orthorhombic Dy2OS2 [Pnma, No. 62]
functional: r2SCAN shifted to the HSE06 gap
remark: 4f levels left out
direct absorption onset at α = 1 μm⁻¹: 3.61 eV
theoretical absorption onset energy minus bandgap: 0.48 eV
direct absorption onset at α = 10 μm⁻¹: 3.98 eV
absorption coefficient at 589 nm from direct transitions: 0.00 per μm
theoretical maximum power conversion efficiency of a 0.5 μm thick solar cell from direct absorption: 0.9 %

orthorhombic CuRh2Ti3 [Cmmm, No. 65]
functional: PBEsol
Debye temperature from elastic constants: 317.7 K

monoclinic BaCa3CdTe5 [Cm, No. 8]
functional: r²SCAN
S-wave velocity of the polycrystalline material: 1.700 km s⁻¹
Debye temperature from elastic constants: 174.7 K

(101)-oriented tetragonal MnMoO6Sr2 surface [I4/m, No. 87], terminated by half a plane of Mn, with O beneath
functional: r2SCAN+U
sphere-integrated magnetic moment of the topmost manganese atoms: 3.69 μ_B

ZrPdSn [Pnma]
functional: PBEsol
remark: without LO-TO splitting
highest-frequency Γ mode without LO–TO splitting: 230 1/cm

monoclinic CuFeGe2O6 [C2/c, No. 15]
functional: r2SCAN+U
enthalpy of formation: -1.59 eV/atom

tetragonal Hg3S5Zn2 [I-4m2, No. 119], +1% uniaxial strain along [001]
functional: Stillinger-Weber (force field)
atomic volume: 22.9 Å³/atom

LaYAg2Sn2 [P3m1]
functional: r²SCAN
ħω_p: 1.49 eV
root-mean-square Fermi velocity: 4.17 ×10⁵ m/s
ρ·λ: 107 ×10⁻¹⁶ Ω m²
plasma frequency along the direction where it is lowest: 0.98 eV
Drude plasma energy (maximum over directions): 1.68 eV
ρ × λ (best axis): 87.2 ×10⁻¹⁶ Ω m²